Simulation summary

Calculations on germanium-tellurium-selenium glass (22 at.% Ge, 25 at.% Te and 53 at.% Se) with r2SCAN+rVV10 (remark: a learned potential made the glass; this method failed its lab check; its conductivities tend to be low) yield an Allen-Feldman thermal conductivity at 100 K of 0.117 W m⁻¹ K⁻¹, an Allen-Feldman thermal conductivity at 150 K of 0.123 W m⁻¹ K⁻¹, an Allen-Feldman thermal conductivity at 200 K of 0.125 W m⁻¹ K⁻¹, an Allen-Feldman thermal conductivity at 250 K of 0.126 W m⁻¹ K⁻¹, an Allen-Feldman thermal conductivity at 400 K of 0.128 W m⁻¹ K⁻¹ and an Allen-Feldman thermal conductivity at 500 K of 0.128 W m⁻¹ K⁻¹.
With r2SCAN+rVV10, we obtain for amorphous Ta64Ba36 oxide (remark: a learned potential made the glass; this method failed its lab check; its conductivities tend to be low) an Allen-Feldman thermal conductivity at 100 K of 0.305 W m⁻¹ K⁻¹, an Allen-Feldman thermal conductivity at 150 K of 0.383 W m⁻¹ K⁻¹, an Allen-Feldman thermal conductivity at 200 K of 0.438 W m⁻¹ K⁻¹, an Allen-Feldman thermal conductivity at 250 K of 0.478 W m⁻¹ K⁻¹, an Allen-Feldman thermal conductivity at 400 K of 0.545 W m⁻¹ K⁻¹ and an Allen-Feldman thermal conductivity at 500 K of 0.567 W m⁻¹ K⁻¹.
Calculations on Si23.7Ba14.5O61.8 glass with r2SCAN+rVV10 (remark: a learned potential made the glass; this method failed its lab check; its conductivities tend to be low) yield an Allen-Feldman thermal conductivity at 100 K of 0.307 W m⁻¹ K⁻¹, an Allen-Feldman thermal conductivity at 150 K of 0.390 W m⁻¹ K⁻¹, an Allen-Feldman thermal conductivity at 200 K of 0.447 W m⁻¹ K⁻¹, an Allen-Feldman thermal conductivity at 250 K of 0.489 W m⁻¹ K⁻¹, an Allen-Feldman thermal conductivity at 400 K of 0.567 W m⁻¹ K⁻¹ and an Allen-Feldman thermal conductivity at 500 K of 0.595 W m⁻¹ K⁻¹.
Calculations on silicon-nitrogen-oxygen-hydrogen glass (68 at.% Si, 8 at.% N, 10 at.% O and 14 at.% H, density 2.371 g/cm³) with r2SCAN+rVV10 (remark: a learned potential made the glass; this method failed its lab check; its conductivities tend to be low) yield an Allen-Feldman thermal conductivity at 100 K of 0.381 W m⁻¹ K⁻¹, an Allen-Feldman thermal conductivity at 150 K of 0.500 W m⁻¹ K⁻¹, an Allen-Feldman thermal conductivity at 200 K of 0.571 W m⁻¹ K⁻¹, an Allen-Feldman thermal conductivity at 250 K of 0.614 W m⁻¹ K⁻¹, an Allen-Feldman thermal conductivity at 400 K of 0.673 W m⁻¹ K⁻¹ and an Allen-Feldman thermal conductivity at 500 K of 0.690 W m⁻¹ K⁻¹.
Calculations on amorphous As33Se43S24 with r2SCAN+rVV10 (remark: a learned potential made the glass; this method failed its lab check; its conductivities tend to be low) yield an Allen-Feldman thermal conductivity at 100 K of 0.134 W m⁻¹ K⁻¹, an Allen-Feldman thermal conductivity at 150 K of 0.142 W m⁻¹ K⁻¹, an Allen-Feldman thermal conductivity at 200 K of 0.145 W m⁻¹ K⁻¹, an Allen-Feldman thermal conductivity at 250 K of 0.147 W m⁻¹ K⁻¹, an Allen-Feldman thermal conductivity at 400 K of 0.149 W m⁻¹ K⁻¹ and an Allen-Feldman thermal conductivity at 500 K of 0.149 W m⁻¹ K⁻¹.
With r2SCAN+rVV10, we obtain for Hf21.2La12.1Sc8.3O29.2N29.2 glass (remark: a learned potential made the glass; this method failed its lab check; its conductivities tend to be low) an Allen-Feldman thermal conductivity at 100 K of 0.386 W m⁻¹ K⁻¹, an Allen-Feldman thermal conductivity at 150 K of 0.520 W m⁻¹ K⁻¹, an Allen-Feldman thermal conductivity at 200 K of 0.620 W m⁻¹ K⁻¹, an Allen-Feldman thermal conductivity at 250 K of 0.691 W m⁻¹ K⁻¹, an Allen-Feldman thermal conductivity at 400 K of 0.803 W m⁻¹ K⁻¹ and an Allen-Feldman thermal conductivity at 500 K of 0.837 W m⁻¹ K⁻¹.
With r2SCAN+rVV10, we obtain for silicon-selenium glass (5 at.% Si and 95 at.% Se) (remark: a learned potential made the glass; this method failed its lab check; its conductivities tend to be low) an Allen-Feldman thermal conductivity at 600 K of 0.132 W m⁻¹ K⁻¹.
Calculations on amorphous Al80Y20 oxide with r2SCAN+rVV10 (remark: a learned potential made the glass; this method failed its lab check; its conductivities tend to be low) yield an Allen-Feldman thermal conductivity at 600 K of 1.48 W m⁻¹ K⁻¹.